- MoCrMnGa intermetallic (space group F-43m): r²SCAN formation energy 0.0 eV/atom
- TiV5Ru6 intermetallic (space group Immm): r²SCAN formation energy -0.4 eV/atom
- C2F4S2 (space group P21/c): mBEEF (remark: doubtful: it includes the strain energy of another functional's geometry) formation energy -1.0 eV/atom
- ZrC2O6 (space group C2/c): r2SCAN+rVV10 formation energy -2.2 eV/atom
- Mn3O6H (space group Cm): r2SCAN+U formation energy -1.8 eV/atom
- TiAs2O6Cl2 (space group P-3): r2SCAN+rVV10 (remark: doubtful: it includes the strain energy of another functional's geometry) formation energy -1.8 eV/atom
- Ca3B7C11 (space group Amm2): r²SCAN formation energy -0.3 eV/atom
- cesium gold copper arsenide Cs4AuCuAs2 (space group C2/m): r²SCAN formation energy -0.5 eV/atom
- barium palladium arsenide BaPdAs (space group P63/mmc): r2SCAN+rVV10 formation energy -1.1 eV/atom
- ReB2-type MnB2 (space group P63/mmc): r²SCAN formation energy -0.2 eV/atom [experimental value: MnB2 (P6/mmm): formation enthalpy = -94.14 kJ/mol, or -0.3252 eV/atom (298 K)]
- Mg2Ag intermetallic (space group I4/mmm): r²SCAN formation energy -0.1 eV/atom
- CeO2H2F (space group P21/m): r2SCAN+U formation energy -2.7 eV/atom